r²SCAN run on ZnAgCa [Pnma] finished: reflectance (450 nm) = 72 %, reflectance (550 nm) = 72 %, reflectance (633 nm) = 70 %, reflectance (650 nm) = 69 %
r²SCAN run on MgHf2Rh2 [P4/mbm] finished: reflectance (450 nm) = 47 %, reflectance (550 nm) = 44 %, reflectance (633 nm) = 42 %, reflectance (650 nm) = 42 %
r²SCAN run on ZnTi4SbN2 [P-6m2] finished: reflectance (450 nm) = 56 %, reflectance (550 nm) = 56 %, reflectance (633 nm) = 56 %, reflectance (650 nm) = 56 %
r²SCAN run on MgScB [R-3m] finished: reflectance (450 nm) = 55 %, reflectance (550 nm) = 63 %, reflectance (633 nm) = 61 %, reflectance (650 nm) = 61 %
r2SCAN+rVV10 run on LaSbTe [I4/mmm] finished: reflectance (450 nm) = 35 %, reflectance (550 nm) = 28 %, reflectance (633 nm) = 29 %, reflectance (650 nm) = 32 %
r²SCAN run on Pd2MgAs [Pnma] finished: reflectance (450 nm) = 46 %, reflectance (550 nm) = 44 %, reflectance (633 nm) = 44 %, reflectance (650 nm) = 44 %
r²SCAN run on Al3AuLa4 [P4/mmm] finished: reflectance (450 nm) = 65 %, reflectance (550 nm) = 60 %, reflectance (633 nm) = 63 %, reflectance (650 nm) = 63 %
r²SCAN run on Zr6C2N [P-31m] finished: reflectance (450 nm) = 37 %, reflectance (550 nm) = 39 %, reflectance (633 nm) = 46 %, reflectance (650 nm) = 47 %
r²SCAN run on Al4CoLa [Pmma] finished: reflectance (450 nm) = 53 %, reflectance (550 nm) = 57 %, reflectance (633 nm) = 57 %, reflectance (650 nm) = 57 %
r²SCAN run on Zr3Zn2Ga4 [C2/m] finished: reflectance (450 nm) = 46 %, reflectance (550 nm) = 48 %, reflectance (633 nm) = 50 %, reflectance (650 nm) = 50 %
r²SCAN run on MnMg8 [I4/mmm] finished: reflectance (450 nm) = 85 %, reflectance (550 nm) = 84 %, reflectance (633 nm) = 84 %, reflectance (650 nm) = 84 %
r²SCAN run on Sn2PdMg4 [Cmmm] finished: reflectance (450 nm) = 62 %, reflectance (550 nm) = 57 %, reflectance (633 nm) = 55 %, reflectance (650 nm) = 54 %
r²SCAN run on Ta2Se [C2/m] finished: reflectance (450 nm) = 47 %, reflectance (550 nm) = 50 %, reflectance (633 nm) = 52 %, reflectance (650 nm) = 53 %
r²SCAN run on La2SiN3 [Cmce] finished: reflectance (450 nm) = 19 %, reflectance (550 nm) = 12 %, reflectance (633 nm) = 10 %, reflectance (650 nm) = 11 %
r²SCAN run on InRh2Zr2 [P4/mbm] finished: reflectance (450 nm) = 50 %, reflectance (550 nm) = 53 %, reflectance (633 nm) = 51 %, reflectance (650 nm) = 50 %
r²SCAN run on BiAl2Pd9 [P4/mmm] finished: reflectance (450 nm) = 64 %, reflectance (550 nm) = 64 %, reflectance (633 nm) = 64 %, reflectance (650 nm) = 64 %
r²SCAN run on SnCoFeZr [F-43m] finished: reflectance (450 nm) = 49 %, reflectance (550 nm) = 43 %, reflectance (633 nm) = 43 %, reflectance (650 nm) = 43 %
r²SCAN run on Rh4Mg7La3 [C2/m] finished: reflectance (450 nm) = 56 %, reflectance (550 nm) = 56 %, reflectance (633 nm) = 58 %, reflectance (650 nm) = 59 %
r²SCAN run on Ga4Pt3MgY2 [P-4m2] finished: reflectance (450 nm) = 44 %, reflectance (550 nm) = 52 %, reflectance (633 nm) = 62 %, reflectance (650 nm) = 65 %
r2SCAN+rVV10 run on Fr2AgBr4 [I4/mmm] finished: reflectance (450 nm) = 5 %, reflectance (550 nm) = 6 %, reflectance (633 nm) = 9 %, reflectance (650 nm) = 8 %
r2SCAN+rVV10 run on cubic potassium hexabromoiridate(IV) finished: reflectance (450 nm) = 17 %, reflectance (550 nm) = 14 %, reflectance (633 nm) = 12 %, reflectance (650 nm) = 12 %
r²SCAN run on Ga7NiBa2 [P-4m2] finished: reflectance (450 nm) = 54 %, reflectance (550 nm) = 56 %, reflectance (633 nm) = 59 %, reflectance (650 nm) = 60 %
r²SCAN run on Mo3Hf3AsP2 [P-62m] finished: reflectance (450 nm) = 48 %, reflectance (550 nm) = 54 %, reflectance (633 nm) = 52 %, reflectance (650 nm) = 51 %
r²SCAN run on CaRuRh2Ga4 [R-3m] finished: reflectance (450 nm) = 44 %, reflectance (550 nm) = 54 %, reflectance (633 nm) = 50 %, reflectance (650 nm) = 51 %